DFT results

Calculations on Sc5Ni2Ag (I4/mcm) with r²SCAN yield a conventional cell volume of 620.2 Å³ and a number of formula units Z of 4.
With SevenNet-l3i5 (machine-learned potential), we obtain for Ag1 Cu1 O2 P2 Th2 (P-4m2) a conventional cell volume (8 atoms) of 133.7 Å³ and a volume per atom of 16.71 Å³.
Calculations on Mg3 Te4 Zn1 (I-42m) with r²SCAN+rVV10 yield a conventional cell volume of 512.5 Å³ and a number of atoms in the cell of 16.
With SevenNet-l3i5 (machine-learned potential), we obtain for InGaSSe2 (Cc) a conventional cell volume of 638.2 Å³, a number of formula units Z of 4 and a volume per atom of 31.91 Å³.
Calculations on tungsten oxide tetrafluoride (WOF4) (P-1) with HSE06 (remark: it relaxed far from the starting structure) yield a conventional cell volume of 476.9 Å³, a number of atoms in the cell of 24 and a volume per atom of 19.87 Å³.
Calculations on Zr (Fm-3m) with HSE06 yield a conventional cell volume of 93.53 Å³ and a number of atoms in the cell of 4.
Calculations on H1 O1 Pa1 (F-43m) with r²SCAN yield a conventional cell volume of 154.6 Å³ and a number of atoms in the cell of 12.
With r²SCAN, we obtain for SrAsP2 (C2/m) a conventional cell volume of 373.8 Å³, a number of atoms in the cell of 16 and a volume per atom of 23.36 Å³.
Calculations on Sr5Ag3 (I4/mcm) with r²SCAN yield a conventional cell volume (32 atoms) of 1148 Å³ and a volume per atom of 35.87 Å³.
With GGA-PBE, we obtain for Hf1 O1 Se1 (F-43m) a conventional cell volume of 209.7 Å³, a number of formula units Z of 4 and a volume per atom of 17.48 Å³.
With rev-vdW-DF2, we obtain for Se2 Ta3 (I4/mmm) a conventional cell volume of 194.2 Å³ and a number of formula units Z of 2.
With MACE-MPA-0 (machine-learned potential), we obtain for Al2 Co1 Ir1 (P2_1) a conventional cell volume of 106.8 Å³ and a number of formula units Z of 2.